Computed values

With r2SCAN+rVV10 shifted to the HSE06 gap, we obtain for ordered Cs$_{1.5}$K$_{0.5}$NaBi (space group P3m1) a refractive index extrapolated to infinite wavelength of 2.80, an electronic contribution to the dielectric constant of 7.85, an index of refraction at 589 nm of 3.20, a long-wavelength Δn of 0.166, a double refraction for 589 nm light of 0.287 and an E$_{onset}$ (direct absorption, α = 1/μm) of 0.82 eV.

With r2SCAN+rVV10 shifted to the HSE06 gap, we obtain for HgZnSe2 (space group P-4m2) a refractive index extrapolated to infinite wavelength of 2.85, an electronic contribution to the dielectric constant of 8.12, an index of refraction at 589 nm of 2.98, a long-wavelength Δn of 0.011, a double refraction for 589 nm light of 0.141 and an E$_{onset}$ (direct absorption, α = 1/μm) of 0.94 eV.

With r2SCAN shifted to the HSE06 gap, we obtain for Li$_{2}$AcBS$_{4}$ (space group I-42m) a refractive index extrapolated to infinite wavelength of 2.28, an electronic contribution to the dielectric constant of 5.20, an index of refraction at 589 nm of 2.37, a long-wavelength Δn of 0.027, a double refraction for 589 nm light of 0.028 and an Abbe number of 20.

With r2SCAN shifted to the HSE06 gap, we obtain for Na$_{2}$RhNpSe$_{4}$ (space group P2/m) a refractive index extrapolated to infinite wavelength of 3.42, an electronic contribution to the dielectric constant of 11.7, an index of refraction at 589 nm of 2.57, a long-wavelength Δn of 1.037, a double refraction for 589 nm light of 0.936 and an E$_{onset}$ (direct absorption, α = 1/μm) of 0.86 eV.

With r2SCAN+rVV10 shifted to the HSE06 gap, we obtain for Hg(ClO$_{3}$)(OH) (space group Pbcm) a refractive index extrapolated to infinite wavelength of 1.79, an electronic contribution to the dielectric constant of 3.21, an index of refraction at 589 nm of 1.82, a long-wavelength Δn of 0.162, a double refraction for 589 nm light of 0.171 and an Abbe number of 39.

Calculations on RbInSnCl$_{4}$ (space group I4mm) with r2SCAN+rVV10 shifted to the HSE06 gap yield a refractive index extrapolated to infinite wavelength of 2.07, an electronic contribution to the dielectric constant of 4.28, an index of refraction at 589 nm of 2.59, a long-wavelength Δn of 0.118, a double refraction for 589 nm light of 0.724 and an E$_{onset}$ (direct absorption, α = 1/μm) of 2.06 eV.

With r2SCAN shifted to the HSE06 gap, we obtain for KNH$_{2}$SO$_{3}$ (space group Pbcm) a refractive index extrapolated to infinite wavelength of 1.54, an electronic contribution to the dielectric constant of 2.36, an index of refraction at 589 nm of 1.55, a long-wavelength Δn of 0.038, a double refraction for 589 nm light of 0.039 and an Abbe number of 81. Measurements on it find a refractive index of 1.515 (at 589 nm, greatest principal value).

With r2SCAN+rVV10 shifted to the HSE06 gap, we obtain for Cs$_{3}$NbPoS$_{3}$ (space group R3m) a refractive index extrapolated to infinite wavelength of 2.13, an electronic contribution to the dielectric constant of 4.52, an index of refraction at 589 nm of 2.30, a long-wavelength Δn of 0.077, a double refraction for 589 nm light of 0.152 and an Abbe number of 6.9.

Calculations on MnGaAlO$_{4}$ (space group Cmcm) with r2SCAN+U shifted to the HSE06 gap yield a refractive index extrapolated to infinite wavelength of 1.81, an electronic contribution to the dielectric constant of 3.28, an index of refraction at 589 nm of 1.84, a long-wavelength Δn of 0.033, a double refraction for 589 nm light of 0.031 and an Abbe number of 36.

With r2SCAN shifted to the HSE06 gap, we obtain for CaCe$_{2}$PN$_{5}$ (space group I4/mcm) a refractive index extrapolated to infinite wavelength of 3.04, an electronic contribution to the dielectric constant of 9.22, an index of refraction at 589 nm of 3.89, a long-wavelength Δn of 0.227, a double refraction for 589 nm light of 0.564 and an E$_{onset}$ (direct absorption, α = 1/μm) of 1.86 eV.

Calculations on K3UCl7 (space group Cm) with r2SCAN+U shifted to the HSE06 gap yield a refractive index extrapolated to infinite wavelength of 1.64, an electronic contribution to the dielectric constant of 2.69, an index of refraction at 589 nm of 1.67, a long-wavelength Δn of 0.026, a double refraction for 589 nm light of 0.032 and an Abbe number of 32.

With r2SCAN+rVV10 shifted to the HSE06 gap, we obtain for AgSCl$_{5}$ (space group Imma) a refractive index extrapolated to infinite wavelength of 2.38, an electronic contribution to the dielectric constant of 5.67, an index of refraction at 589 nm of 2.99, a long-wavelength Δn of 0.534, a double refraction for 589 nm light of 1.010 and an E$_{onset}$ (direct absorption, α = 1/μm) of 2.01 eV.

Calculations on Co$_{2}$P$_{2}$O$_{7}$ (space group P-1) with r2SCAN+U shifted to the HSE06 gap yield a refractive index extrapolated to infinite wavelength of 1.73, an electronic contribution to the dielectric constant of 2.98, an index of refraction at 589 nm of 1.74, a long-wavelength Δn of 0.025, a double refraction for 589 nm light of 0.028 and an Abbe number of 59.

With r2SCAN+U shifted to the HSE06 gap, we obtain for LiAc$_{3}$Cr$_{2}$O$_{9}$ (space group C2) a refractive index extrapolated to infinite wavelength of 2.26, an electronic contribution to the dielectric constant of 5.12, an index of refraction at 589 nm of 2.40, a long-wavelength Δn of 0.141, a double refraction for 589 nm light of 0.260 and an E$_{onset}$ (direct absorption, α = 1/μm) of 2.65 eV.

With r2SCAN+rVV10 shifted to the HSE06 gap, we obtain for Ti(SO4)2 (space group C2/m) a refractive index extrapolated to infinite wavelength of 1.82, an electronic contribution to the dielectric constant of 3.32, an index of refraction at 589 nm of 1.87, a long-wavelength Δn of 0.313, a double refraction for 589 nm light of 0.353 and an Abbe number of 22.

With r2SCAN+rVV10 shifted to the HSE06 gap, we obtain for C$_{18}$H$_{11}$N$_{3}$O$_{2}$ (space group P1) a refractive index extrapolated to infinite wavelength of 2.06, an electronic contribution to the dielectric constant of 4.23, an index of refraction at 589 nm of 3.07, a long-wavelength Δn of 0.845, a double refraction for 589 nm light of 2.665 and an E$_{onset}$ (direct absorption, α = 1/μm) of 1.93 eV.

With r2SCAN+rVV10 shifted to the HSE06 gap, we obtain for GeSeS (space group P21/c) a refractive index extrapolated to infinite wavelength of 2.46, an electronic contribution to the dielectric constant of 6.07, an index of refraction at 589 nm of 2.63, a long-wavelength Δn of 0.133, a double refraction for 589 nm light of 0.127 and an Abbe number of 11.

With r2SCAN+U shifted to the HSE06 gap, we obtain for SrCaMnNbO6 (space group I-4m2, no. 119) a refractive index extrapolated to infinite wavelength of 2.12, an electronic contribution to the dielectric constant of 4.48, an index of refraction at 589 nm of 2.19, a long-wavelength Δn of 0.117, a double refraction for 589 nm light of 0.151 and an E$_{onset}$ (direct absorption, α = 1/μm) of 2.83 eV.

Calculations on K$_{3}$La$_{3}$ZrS$_{8}$ (space group R-3m) with r2SCAN+rVV10 shifted to the HSE06 gap yield a refractive index extrapolated to infinite wavelength of 2.20, an electronic contribution to the dielectric constant of 4.82, an index of refraction at 589 nm of 2.33, a long-wavelength Δn of 0.172, a double refraction for 589 nm light of 0.223 and an Abbe number of 11.

With r2SCAN shifted to the HSE06 gap, we obtain for KInP2O7 (space group P21/c) a refractive index extrapolated to infinite wavelength of 1.58, an electronic contribution to the dielectric constant of 2.49, an index of refraction at 589 nm of 1.59, a long-wavelength Δn of 0.010, a double refraction for 589 nm light of 0.011 and an Abbe number of 74.

With r2SCAN shifted to the HSE06 gap with spin–orbit coupling, we obtain for Sr$_{4}$Bi$_{6}$Se$_{13}$ (space group P2$_{1}$/m) a refractive index extrapolated to infinite wavelength of 4.10, an electronic contribution to the dielectric constant of 16.8, an index of refraction at 589 nm of 3.95, a long-wavelength Δn of 1.150, a double refraction for 589 nm light of 0.359 and an E$_{onset}$ (direct absorption, α = 1/μm) of 0.52 eV.

With r2SCAN shifted to the HSE06 gap, we obtain for Na$_{2}$Ag$_{2}$CdCl$_{6}$ (space group C2/m) a refractive index extrapolated to infinite wavelength of 1.80, an electronic contribution to the dielectric constant of 3.25, an index of refraction at 589 nm of 1.84, a long-wavelength Δn of 0.012, a double refraction for 589 nm light of 0.016 and an Abbe number of 33.

With r2SCAN+rVV10 shifted to the HSE06 gap, we obtain for Cs2ScInI6 (space group Fm-3m) a refractive index extrapolated to infinite wavelength of 2.12, an electronic contribution to the dielectric constant of 4.48, an index of refraction at 589 nm of 2.29, an E$_{onset}$ (direct absorption, α = 1/μm) of 2.69 eV, a calculated offset of the absorption onset above the band gap of 0.14 eV and an E$_{onset}$ (direct absorption, α = 10/μm) of 3.21 eV.

With r2SCAN shifted to the HSE06 gap, we obtain for KLiCN$_{2}$ (space group P2/c) a refractive index extrapolated to infinite wavelength of 1.74, an electronic contribution to the dielectric constant of 3.03, an index of refraction at 589 nm of 1.77, a long-wavelength Δn of 0.276, a double refraction for 589 nm light of 0.301 and an Abbe number of 34.